Computed values

- AuNi2InSn4 intermetallic (P-3m1): PBEsol conventional cell volume 162.7 Å³, number of formula units Z 1
- CdHgSTe (Pmm2): LDA conventional cell volume 231.1 Å³, number of formula units Z 2